First-principles data

## monoclinic Zn$_{3}$CuSr$_{3}$(20-1) surface (#12)
DFT-r2SCAN results
remark: on (20−1), C next to Sr, H to Cu and Sr
r2SCAN activation energy for dissociation of adsorbed CH$_{4}$: 1.24 eV
r²SCAN barrier height E$_{b}$ for dissociative chemisorption of gaseous CH$_{4}$: 1.14 eV
r2SCAN transition-state energy for CH$_{4}$ dissociation: 1.14 eV